Simulation summary

SrCaThPo4 [P2/m] by r²SCAN => B0 23 GPa
ZrAgAl intermetallic [Imma] by r²SCAN => formation energy -0.3 eV/atom
V [Pmma] by r²SCAN => N(EF) 1.21 per eV per atom
BaMnAgP [P4/nmm] by r²SCAN (remark: metallic, and in good metals electrons carry most of the heat) => B/G ratio 1.92, longitudinal sound velocity vL 3.65 km/s, transverse speed of sound 2.02 km/s, average acoustic velocity 2.25 km/s, Debye temperature (ΘD) 233 K, κph,min 0.52 W m-1 K-1
CrBrF6 [P21] by r²SCAN+rVV10 => maximum integrated spin magnetization within an atomic sphere 2.36 μ_B, avg. spin splitting (VBM − 1 eV to VBM) 0.009 eV, mean spin splitting ⟨ΔEs⟩ of the empty bands (lowest 1 eV) 0.022 eV, stabilization energy of the best altermagnetic state over the best competing magnetic state 0.0 meV per magnetic atom
TiNiPd intermetallic [C2/m] by r²SCAN => unscreened intraband plasma energy 3.68 eV, lowest of the three principal unscreened plasma energies 3.38 eV, lowest plasmon energy ħω_pl 11.15 eV, solar-weighted absorptance of an optically thick sample 46 %, luminous transmittance T_lum for a 10 nm thin film 18 %, spectral width of the indefinite-permittivity range 0.00 eV
SrGeRuO5 [C2/c], 600 K by r²SCAN => phonon frequency below which 50% of the heat is carried for a grain size of 100 nm 82 1/cm, phonon frequency below which 90% of the heat is carried for a grain size of 100 nm 302 1/cm
YP5O14 [C2/c], interstitial H by r²SCAN with HSE06 band edges => (+/-) transition level above the valence band 3.89 eV, (+/-) transition level below the conduction band 3.61 eV